## tetragonal Ga₂HfZn in P4/mmm, tetragonal
DFT-r2SCAN results
resistivity times mean free path, ρλ (in the basal plane): 13.31 10⁻¹⁶ Ω m²
resistivity times mean free path, ρλ (along c): 12.96 10⁻¹⁶ Ω m²

## SrO2 in C2/c, holes
r2SCAN+SOC results
highest power factor over relaxation time (300 K): 31 ×10¹⁰ W/(m K² s)
highest power factor over relaxation time (600 K): 41 ×10¹⁰ W/(m K² s)
highest power factor over relaxation time (900 K): 40 ×10¹⁰ W/(m K² s)

## trigonal ordered Ge₀.₁₂₅Si₀.₈₇₅O₂ in P3₁21, trigonal, Beᵢ
r2SCAN, against HSE06's band edges results
defect's donor level, below the conduction-band bottom: 3.83 eV
defect's deepest level, from the nearer band edge: 3.47 eV

## cubic F₆FeY in Fm3̄m, cubic
r2SCAN+U results
gap slope with pressure: -2.7 meV/GPa
calculated gap slope with log volume: 0.25 eV
calculated least direct gap slope with log volume: 0.22 eV
log moment slope with log volume: 0.01
hydrostatic bulk modulus: 92.8 GPa

## Cu2O(AsO4) in Pnnm
DFT-HSE06 results
calculated least direct gap: 0.44 eV

## SnB2O3F2 in P31m, at 300 K
r2SCAN+rVV10 results
median speed (heat carriers along the best direction): 2.5 km/s
median lifetime (heat carriers along the best direction): 10 ps

## HgReO4 in P21/c
r2SCAN+rVV10 results
field gradient Vzz (Re): 5.39 ×10²¹ V/m²
quadrupole coupling size (Re): 253 MHz
highest NQR line (Re): 70.2 MHz

## ZrTiPtSe6 in P3m1
rVV10 results
elastic constant C33: 42.78 GPa
elastic constant C44: 14.41 GPa
Poisson's ratio (Hill average): 0.254